Computed values

| crystal | space group | theory | result | experimental value |
|---|---|---|---|---|
| Rb2Tl2I5Br3 | P4mm | r2SCAN, of the electrons alone | index of refraction (n) 2.107 | - |
| Be3TaBO7 | R3m | r2SCAN, of the electrons alone, at long wavelengths | index of refraction (n) 1.868; birefringence 0.059 | - |
| Rb2Sn2O3 | R-3m | r2SCAN, of the electrons alone, at long wavelengths | index of refraction (n) 2.107; birefringence 0.162 | - |
| Ca4Ge3Si2O14 | P321 | r2SCAN, of the electrons alone, at long wavelengths | index of refraction (n) 1.756; birefringence 0.003 | - |
| Cs3Au3Sb2 | R-3m | r2SCAN, of the electrons alone, at long wavelengths | index of refraction (n) 2.641; birefringence 0.254 | - |
| ScO(HCO2) | Pmm2 | r2SCAN, of the electrons alone, at long wavelengths | index of refraction (n) 1.830; birefringence 0.507 | - |
| thortveitite-type scandium pyrogermanate | - | r2SCAN, of the electrons alone, at long wavelengths | index of refraction (n) 1.891; birefringence 0.052 | refractive index 1.847 |
| YAg3(CN)6 | R-3m | r2SCAN, of the electrons alone, at long wavelengths | index of refraction (n) 1.526; birefringence 0.251 | - |
| ZrSnF6 | R-3 | r2SCAN, of the electrons alone, at long wavelengths | index of refraction (n) 1.540; birefringence 0.009 | - |
| cubic zinc cyanide | P-43m | r2SCAN, of the electrons alone, at long wavelengths | index of refraction (n) 1.486; birefringence 0.000 | refractive index 1.47 (C3, cubic, at 589 nm) |
| NaNbO2F2 | Pc | r2SCAN, of the electrons alone, at long wavelengths | index of refraction (n) 1.826; birefringence 0.383 | - |
| Na2Ag2Br3Cl | P4/mmm | r2SCAN, of the electrons alone | index of refraction (n) 1.951; birefringence 0.055 | - |
| vanadium pentoxide (V2O5) | Pbcm | r2SCAN, of the electrons alone, at long wavelengths | index of refraction (n) 2.810; birefringence 0.538 | V2O5 (Pmmn): refractive index 2.42 |
| Na2NiSe2 | Cmc2_1 | r2SCAN, of the electrons alone, at long wavelengths | index of refraction (n) 2.688 | - |
| Cs12Zr6AsF33 | P1 | r2SCAN, of the electrons alone, at long wavelengths | index of refraction (n) 1.618; birefringence 0.210 | - |
| Rb2Si3O7 | R-3m | r2SCAN, of the electrons alone, at long wavelengths | index of refraction (n) 1.692; birefringence 0.028 | - |